Simulation summary

crystal, symmetry, case, functional, peak τ-scaled power factor σS²/τ at 300 K [×10¹⁰ W/(m K² s)], peak τ-scaled power factor σS²/τ at 600 K [×10¹⁰ W/(m K² s)], peak τ-scaled power factor σS²/τ at 900 K [×10¹⁰ W/(m K² s)]
NbY3O7, C222_1, conduction electrons, r2SCAN+SOC, 9.5, 21, 28
Dy2O2S, P-3m1, electrons, HSE06, 6.6, 22, 42